First-principles data

Calculations on NiV [Cmmm] with PET-OMat-S (machine-learned potential) yield a conventional cell volume of 95.98 Å³ and a number of formula units Z of 4.
Calculations on CsLiH2 [R3m] with SCAN yield a conventional cell volume (hexagonal axes) of 228.8 Å³ and a number of formula units Z of 3.
With MACE-MPA-0 (machine-learned potential), we obtain for rock-salt plutonium arsenide a conventional cell volume of 201.3 Å³, a number of formula units Z of 4 and a volume per atom of 25.16 Å³.
With rev-vdW-DF2, we obtain for lithium chloride [I4/mmm] a conventional cell volume of 161.0 Å³ and a number of atoms in the cell of 8.
With DFT-r2SCAN, we obtain for AuGe2Te3 [P-3m1] a conventional cell volume (Z = 1) of 151.5 Å³ and a volume per atom of 25.25 Å³.
Calculations on Mn4Co4Si7PN16 [P-4] with DFT-r2SCAN yield a conventional cell volume of 327.7 Å³ and a number of formula units Z of 1.
With PET-MAD-S 1.6 (machine-learned potential), we obtain for PbLiH3 [Pm-3m] a conventional cell volume of 52.87 Å³ and a number of atoms in the cell of 5.
With DFT-PBEsol, we obtain for CsTlTiF6 [P3m1] a conventional cell volume of 159.5 Å³, a number of formula units Z of 1 and a volume per atom of 17.73 Å³.
With DFT-r2SCAN, we obtain for TaBO4 [I41/a] a conventional cell volume (24 atoms) of 195.1 Å³.
With DFT-r2SCAN, we obtain for TaMoC2 [P4/mmm] a conventional cell volume (4 atoms) of 43.10 Å³.
Calculations on Hf2AlN MAX phase [P63/mmc] with revTPSS yield a conventional cell volume of 124.2 Å³, a number of atoms in the cell of 8 and a volume per atom of 15.52 Å³.
Calculations on SnPbSi2CGe3 [Cm] with DFT-HSE06 yield a conventional cell volume of 351.3 Å³ and a number of formula units Z of 2.
With DFT-r2SCAN, we obtain for BaSi2S5 [I-42m] a conventional cell volume of 1020 Å³ and a number of atoms in the cell of 32.
With DFT-r2SCAN, we obtain for calcium metaborate [P21/c] a conventional cell volume (Z = 8) of 502.3 Å³.
With DFT-HSE06, we obtain for TaCuAg2S4 [P-42m] a conventional cell volume (8 atoms) of 210.9 Å³.
Calculations on Sn2Cu2Ca3P4 [P-3m1] with r2SCAN+rVV10 yield a conventional cell volume (11 atoms) of 237.6 Å³.